Within GGA-PBE, zircon-type NpSiO4 is found to have a unit-cell volume of 310.6 Å³ and a number of formula units Z of 4.

Within HSE, double perovskite Ba2MoNiO6 (remark: not the ground state) is found to have a unit cell volume (40 atoms) of 520.2 Å³.

Within r²SCAN, Fe2AuCo2NiGa2 (space group P-4m2) (remark: doubtful: it relaxed to a cell whose proportions differ from the given one's by over 8%) is found to have a volume of the conventional unit cell (Z = 1) of 101.4 Å³ and a volume per atom of 12.67 Å³.

Within r²SCAN, tetragonal SrGdH4 (space group P4/mmm) is found to have a conventional cell volume (Z = 1) of 85.02 Å³ and a volume per atom of 14.17 Å³.

orthorhombic ZrSi2O6 (space group C222) was studied in PET-OMAD-S (machine-learned potential), where its volume of the conventional unit cell equals 308.1 Å³ and its number of formula units Z equals 2.

Within r²SCAN, tetragonal LuTc2Si2 (space group I4/mmm) is found to have a volume of the conventional unit cell of 166.4 Å³ and a number of atoms in the cell of 10.

Within r2SCAN+rVV10, GaNbMoO7 (space group P3m1) is found to have a unit cell volume of 146.8 Å³ and a number of atoms in the cell of 10.

Within r²SCAN, Pt3Cd (space group Pm-3m) is found to have a unit cell volume of 64.16 Å³, a number of atoms in the cell of 4 and a volume per atom of 16.04 Å³.

CsLaS2 (space group R3m) was studied in r²SCAN, where its unit-cell volume (hexagonal axes, 12 atoms) equals 395.3 Å³.

tetragonal SrScNiAs2 (space group I-4m2) was studied in HSE, where its unit cell volume (Z = 2) equals 214.4 Å³.

KTiNbO5 (space group P21/m) was studied in r²SCAN, where its unit cell volume equals 239.0 Å³, its number of formula units Z equals 2 and its volume per atom equals 14.94 Å³.

Within r²SCAN, tetragonal Ge5SSe4 (space group I4/mmm) is found to have a unit cell volume of 434.6 Å³, a number of atoms in the cell of 20 and a volume per atom of 21.73 Å³.